compound  symmetry  method  result
RhIrCuSn  F-43m, #216  r²SCAN  minimum iridium–copper bond distance d_min 2.67 Å; minimum rhodium–copper bond distance d_min 2.67 Å; minimum rhodium–tin bond distance d_min 2.67 Å
Lu4Zr3O12  P-1, #2  r²SCAN  minimum zirconium–oxygen bond distance d_min 2.05 Å; minimum lutetium–oxygen bond distance d_min 2.17 Å
Sr2LaPd4Sn3  P-4m2, #115  r²SCAN  minimum palladium–tin bond distance d_min 2.63 Å; minimum lanthanum–palladium bond distance d_min 2.88 Å; minimum strontium–palladium bond distance d_min 3.41 Å
Y2Mo4Si3C3  C2/c  r²SCAN  minimum molybdenum–carbon bond distance d_min 2.08 Å; minimum yttrium–carbon bond distance d_min 2.43 Å; minimum molybdenum–silicon bond distance d_min 2.70 Å
SrTiIr  P4/nmm, #129  r²SCAN  minimum titanium–iridium bond distance d_min 2.52 Å; minimum strontium–iridium bond distance d_min 3.35 Å
YMgAu2Al2  P-3m1  r²SCAN  minimum gold–aluminum bond distance d_min 2.56 Å; minimum magnesium–aluminum bond distance d_min 2.91 Å; minimum yttrium–gold bond distance d_min 3.20 Å
Sc2Mg2CuAgAu2  P-4m2, #115  r²SCAN  minimum scandium–gold bond distance d_min 2.82 Å; minimum scandium–copper bond distance d_min 2.82 Å; minimum magnesium–gold bond distance d_min 2.84 Å; minimum magnesium–copper bond distance d_min 2.84 Å; minimum magnesium–silver bond distance d_min 2.87 Å
Rb2LiRhH6  P-3m1, #164  r²SCAN  minimum rhodium–hydrogen bond distance d_min 1.67 Å; minimum lithium–hydrogen bond distance d_min 2.01 Å; minimum rubidium–hydrogen bond distance d_min 2.99 Å
Zr2Mo4C3As3  C2/c  r²SCAN  minimum molybdenum–carbon bond distance d_min 2.15 Å; minimum zirconium–carbon bond distance d_min 2.29 Å; minimum molybdenum–arsenic bond distance d_min 2.69 Å
BaSrGeO4  P21/m, #11  r²SCAN  minimum germanium–oxygen bond distance d_min 1.76 Å; minimum strontium–oxygen bond distance d_min 2.49 Å; minimum barium–oxygen bond distance d_min 2.66 Å
Rh4GaSi3  R3  r²SCAN  minimum rhodium–silicon bond distance d_min 2.44 Å; minimum rhodium–gallium bond distance d_min 2.52 Å
Ca3ReH7  P63/mmc, #194  r²SCAN  minimum rhenium–hydrogen bond distance d_min 1.78 Å; minimum calcium–hydrogen bond distance d_min 2.25 Å
Hf4Zr2Ga3N3  C2/c, #15  r²SCAN  minimum hafnium–nitrogen bond distance d_min 2.23 Å; minimum zirconium–nitrogen bond distance d_min 2.29 Å; minimum hafnium–gallium bond distance d_min 2.86 Å
Ta3VMn4  P4/mmm, #123  r²SCAN  minimum vanadium–manganese bond distance d_min 2.59 Å; minimum tantalum–manganese bond distance d_min 2.62 Å
Y2Pd3PtAl2  P3m1, #156  r²SCAN  minimum platinum–aluminum bond distance d_min 2.58 Å; minimum palladium–aluminum bond distance d_min 2.60 Å; minimum yttrium–palladium bond distance d_min 2.93 Å; minimum yttrium–platinum bond distance d_min 2.95 Å
Sc3Cu4Sn4  Immm, #71  r²SCAN  minimum copper–tin bond distance d_min 2.56 Å; minimum scandium–tin bond distance d_min 2.95 Å
AuAsTe2  P2  r2SCAN+rVV10  minimum gold–tellurium bond distance d_min 2.57 Å; minimum arsenic–tellurium bond distance d_min 2.66 Å
La5As4S  I4/mmm, #139  r2SCAN+rVV10  minimum lanthanum–arsenic bond distance d_min 2.99 Å; minimum lanthanum–sulfur bond distance d_min 3.05 Å
RbK2TiBr6  P1  r2SCAN+U+rVV10  minimum titanium–bromine bond distance d_min 2.60 Å; minimum potassium–bromine bond distance d_min 3.20 Å; minimum rubidium–bromine bond distance d_min 3.25 Å
Sc6Ga2ON  Fm-3m, #225  r²SCAN  minimum scandium–nitrogen bond distance d_min 2.16 Å; minimum scandium–oxygen bond distance d_min 2.19 Å; minimum scandium–gallium bond distance d_min 3.08 Å
β-RbMnCl3·2H2O  -  r2SCAN+U  minimum oxygen–hydrogen bond distance d_min 0.97 Å; minimum hydrogen–chlorine bond distance d_min 2.17 Å; minimum manganese–oxygen bond distance d_min 2.18 Å; minimum rubidium–chlorine bond distance d_min 3.28 Å
BaSi2TeO8  C2/m, #12  r²SCAN  minimum silicon–oxygen bond distance d_min 1.57 Å; minimum tellurium–oxygen bond distance d_min 1.88 Å; minimum barium–oxygen bond distance d_min 2.74 Å
HfRhPdPt  Pmmm, #47  r²SCAN  minimum hafnium–rhodium bond distance d_min 2.78 Å; minimum palladium–platinum bond distance d_min 2.78 Å
BaPt3GeSb  Cmcm, #63  r²SCAN  minimum platinum–germanium bond distance d_min 2.37 Å; minimum platinum–antimony bond distance d_min 2.56 Å; minimum barium–platinum bond distance d_min 3.32 Å
C8H10K4O13  C2, #5  r2SCAN+rVV10  minimum hydrogen–oxygen bond distance d_min 0.98 Å; minimum hydrogen–carbon bond distance d_min 1.10 Å; minimum carbon–oxygen bond distance d_min 1.25 Å; minimum potassium–oxygen bond distance d_min 2.69 Å
Ba5Yb8Zn4O21  I4/m  r²SCAN  minimum zinc–oxygen bond distance d_min 1.97 Å; minimum ytterbium–oxygen bond distance d_min 2.24 Å; minimum barium–oxygen bond distance d_min 2.64 Å
Fe3Ti(PO4)6  R3, #146  r2SCAN+U  minimum phosphorus–oxygen bond distance d_min 1.52 Å; minimum titanium–oxygen bond distance d_min 1.93 Å; minimum iron–oxygen bond distance d_min 1.96 Å
Tl2MgCoF6  Fm-3m, #225  r2SCAN+U  minimum magnesium–fluorine bond distance d_min 2.03 Å; minimum cobalt–fluorine bond distance d_min 2.08 Å; minimum thallium–fluorine bond distance d_min 2.90 Å
Ti5FeIr6  Immm, #71  r²SCAN  minimum titanium–iridium bond distance d_min 2.57 Å; minimum titanium–iron bond distance d_min 2.71 Å
Sc2V4Fe3C3  C2/c, #15  r²SCAN  minimum vanadium–carbon bond distance d_min 1.98 Å; minimum scandium–carbon bond distance d_min 2.32 Å; dNN(Fe–Fe) 2.56 Å
MnCrGeF6  Cc, #9  r2SCAN+U  minimum germanium–fluorine bond distance d_min 1.89 Å; minimum chromium–fluorine bond distance d_min 1.94 Å; minimum manganese–fluorine bond distance d_min 2.02 Å
Sc3AgGa2  P-3m1, #164  r²SCAN  minimum scandium–gallium bond distance d_min 2.85 Å; minimum scandium–silver bond distance d_min 2.88 Å